Calculated properties

According to r2SCAN shifted to the HSE06 gap, K2Li4SbP in Pmm2 has a refractive index at 589 nm (along a) of 2.66, a refractive index at 589 nm (along b) of 2.94 and a refractive index at 589 nm (along c) of 2.90.

At the DFT (r2SCAN) level, orthorhombic BaCuGe in Pnma shows a plasma frequency of 2.31 eV, a rms Fermi velocity of 3.24 ×10⁵ m/s, a resistivity times mean free path of 33.6 ×10⁻¹⁶ Ω m², a lowest plasma frequency of 0.93 eV, a highest plasma frequency of 3.75 eV and a resistivity times mean free path along best axis of 13.3 ×10⁻¹⁶ Ω m².

According to HSE06+SOC, p-type conduction in cubic La3Au3Bi4 in I-43d has a highest power factor over relaxation time (300 K) of 14 ×10¹⁰ W/(m K² s), a highest power factor over relaxation time (600 K) of 26 ×10¹⁰ W/(m K² s) and a highest power factor over relaxation time (900 K) of 31 ×10¹⁰ W/(m K² s).

At the DFT (r2SCAN) level, LaSe2F in P-1 shows an electrons per atom (filled shells, F 2p) of 5.4 and a band centre from the valence band top (filled shells, F 2p) of -5.70 eV.

At the DFT (r2SCAN) level, cubic Ti3VN in Pm-3m shows a field gradient Vzz (Ti) of -7.20 ×10²¹ V/m², a field gradient's asymmetry (Ti) of 0.00, a quadrupole coupling size (Ti) of 43.0 MHz, a highest NQR line (Ti) of 9.21 MHz, a field gradient Vzz (V) of 0.00 ×10²¹ V/m² and a field gradient Vzz (N) of 0.00 ×10²¹ V/m².

According to DFT (r2SCAN), L21 Co2FeAl has a volume of 11.3 Å³ per atom.

According to DFT (r2SCAN), hexagonal Ti3MnPd2Al3 in P-62m has a colour CIELAB (L*) of 79, a colour CIELAB (a*) of 0.00, a colour CIELAB (b*) of 4 and a colour CIELAB (C*) of 4.

According to DFT (r2SCAN), orthorhombic RuInSn2 in Cmcm has a unscreened plasma energy of free electrons of 3.26 eV, a least unscreened plasma energy over polarisations of 2.35 eV, a lowest plasmon of 14.70 eV, a sunlight absorbed by an opaque piece of 48 %, a daylight through a 10 nm film of 18 % and a width of hyperbolic range of 0.00 eV.

At the DFT (r2SCAN) level, tetragonal Gd4Cu2O in I4/mmm shows a shear modulus of 26.4 GPa, a Young's modulus of 70.5 GPa, a Poisson ratio of 0.34, a density of 8.26 g/cm³, a hydrostatic bulk modulus of 72.2 GPa and a universal anisotropy index of 0.28.

According to DFT (LDA), the (0001) surface of ScPd3Au3 in R-3 (9.3 Å film) has a work function of 5.08 eV.

At the DFT (r2SCAN) level, monoclinic Ni3As2Te2 in C2/m (remark: doubtful: the average over energy may be far from the value at the Fermi level itself, and can even change the other way) shows a density of states within about 0.2 eV of the Fermi level of 0.527 states/eV per atom.

According to DFT (r2SCAN), cubic LaRh4In in F-43m has an electrons per atom (filled shells, In 5s) of 1.1, a band centre from the Fermi level (filled shells, In 5s) of -5.74 eV, an electrons per atom (filled shells, In 5p) of 1.8 and a band centre from the Fermi level (filled shells, In 5p) of -3.09 eV.

At the r2SCAN+U+rVV10 level, NiGa2Cl8 in C2/c shows an energy above hull of 0.0 meV/atom and a density of 2.97 g/cm³.

At the r2SCAN with HSE06 band edges level, hydrogen at an interstitial site (H_{i}) in monoclinic La2O2(O2) in C2/m (reservoirs: phases into which the host would decompose) shows a formation energy with Fermi level at valence band top (charge +1) of -0.39 eV and a formation energy with Fermi level at valence band top (charge -1) of 2.92 eV.

At the hybrid DFT (HSE06) level, monoclinic C12H10Cl2N6S2Zn in C2/c shows a calculated band gap of 2.83 eV.

At the DFT (r2SCAN) level, Pt5Cu2In in Pbam shows a states at the Fermi level of 0.52 per eV per atom.